{"compound": "ZrV5", "space_group": "Cmmm", "method": "MACE-MPA-0 (machine-learned potential)", "volume of the unit cell (Z = 2) [Å³]": 181.1, "volume per atom [Å³]": 15.09}
{"compound": "AgRb₂AsSe₄", "space_group": "Fddd", "method": "PBE", "volume of the unit cell (Z = 8) [Å³]": 2213}
{"compound": "Mo₁₇O₄₇", "space_group": "P2/m", "method": "PBEsol", "volume of the unit cell (64 atoms) [Å³]": 850.8}
{"compound": "Ir₂RuCsO₆", "space_group": "Cmcm", "method": "r2SCAN", "volume of the unit cell [Å³]": 692.4, "number of formula units Z": 4}
{"compound": "SnZnPAs", "space_group": "I2₁2₁2₁", "method": "PBEsol", "volume of the unit cell (16 atoms) [Å³]": 377.3}
{"compound": "ZrSc₄N₄", "space_group": "I4/m", "method": "r2SCAN+rVV10", "volume of the unit cell [Å³]": 231.3, "number of formula units Z": 2}
{"compound": "rock-salt ZnO", "space_group": "Fm-3m", "method": "rigid-ion Morse (force field)", "volume of the unit cell (8 atoms) [Å³]": 72.43}
{"compound": "vacancy-ordered double perovskite PtCs₂Cl₆", "method": "BLYP", "volume of the unit cell (36 atoms) [Å³]": 1275}
{"compound": "Hf3ZrTa2N6", "space_group": "C2", "method": "PET-OMAD-S (machine-learned potential)", "volume of the unit cell [Å³]": 266.6, "number of formula units Z": 2}
{"compound": "GaInAl₂N₄", "space_group": "Cm", "method": "r2SCAN", "volume of the unit cell (16 atoms) [Å³]": 189.8}
{"compound": "Ag₄KCsTe₂Se", "space_group": "C2/m", "method": "r2SCAN+rVV10", "volume of the unit cell [Å³]": 1031, "number of atoms in the cell": 36}
{"compound": "In₂Ir₄CaGe₄", "space_group": "I-42m", "method": "r2SCAN", "volume of the unit cell [Å³]": 417.1, "number of formula units Z": 2, "volume per atom [Å³]": 18.96}
{"compound": "RuDy₂B₆", "space_group": "Pbam", "method": "r2SCAN", "volume of the unit cell (36 atoms) [Å³]": 383.8}
{"compound": "PtBaSi", "space_group": "I4₁md", "method": "PBE", "volume of the unit cell [Å³]": 302.6, "number of atoms in the cell": 12}
{"compound": "Mg₆SeSTe₄", "space_group": "Cm", "method": "r2SCAN", "volume of the unit cell [Å³]": 726.0, "number of formula units Z": 2}
{"compound": "Ta₂Sr₂O₇", "space_group": "C2/m", "method": "r2SCAN", "volume of the unit cell [Å³]": 392.1, "number of atoms in the cell": 22, "volume per atom [Å³]": 17.82}
{"compound": "Sb4Se3Te3", "space_group": "C2/m", "method": "SevenNet-0 (machine-learned potential)", "volume of the unit cell [Å³]": 636.0, "number of atoms in the cell": 20}
{"compound": "CrB-type TaB", "method": "BEEF-vdW", "volume of the unit cell [Å³]": 90.92, "number of formula units Z": 4}
{"compound": "Al₃Ti", "space_group": "Pmmm", "method": "PET-OMAD-S (machine-learned potential)", "volume of the unit cell (4 atoms) [Å³]": 63.45, "volume per atom [Å³]": 15.86}
{"compound": "Si₂CGe", "space_group": "Fmm2", "method": "PBEsol", "volume of the unit cell (16 atoms) [Å³]": 260.2}
{"compound": "NiCo₂Fe₃", "space_group": "P4/mmm", "method": "EAM (force field)", "volume of the unit cell (6 atoms) [Å³]": 68.55, "volume per atom [Å³]": 11.43}
{"compound": "Cd₄CeBa₄LiP₇", "space_group": "R3m", "method": "r2SCAN", "volume of the unit cell (hexagonal axes) [Å³]": 1349, "number of formula units Z": 3, "volume per atom [Å³]": 26.45}
{"compound": "AlFeNSb", "space_group": "P3m1", "method": "PBE", "volume of the unit cell (Z = 1) [Å³]": 64.09}
{"compound": "Al₂O₃", "space_group": "R-3", "method": "rigid-ion Morse (force field)", "volume of the unit cell (hexagonal axes, Z = 6) [Å³]": 258.8}
{"compound": "Pt3Sn", "space_group": "P63/mmc", "method": "PBEsol", "volume of the unit cell [Å³]": 128.9, "number of formula units Z": 2}
{"compound": "SnGe", "space_group": "P6₃mc", "method": "r2SCAN", "volume of the unit cell [Å³]": 115.0, "number of formula units Z": 2}
{"compound": "NiRh₃B₂", "space_group": "C2/m", "method": "r2SCAN", "volume of the unit cell (Z = 4) [Å³]": 270.6}
{"compound": "PdSrF₆", "space_group": "R-3", "method": "LDA", "volume of the unit cell (hexagonal axes, 24 atoms) [Å³]": 329.4}
{"compound": "BAlAsSb", "space_group": "R3m", "method": "PBE", "volume of the unit cell (hexagonal axes) [Å³]": 253.2, "number of atoms in the cell": 12}
{"compound": "YBr₂Cl", "space_group": "P1", "method": "rVV10", "volume of the unit cell [Å³]": 263.7, "number of atoms in the cell": 8}
{"compound": "AuRb₃Cl₂", "space_group": "Immm", "method": "PBEsol", "volume of the unit cell (12 atoms) [Å³]": 442.0}
{"compound": "Sc₄Te₃Se", "space_group": "Cmmm", "method": "r2SCAN+rVV10", "volume of the unit cell [Å³]": 382.9, "number of formula units Z": 2, "volume per atom [Å³]": 23.93}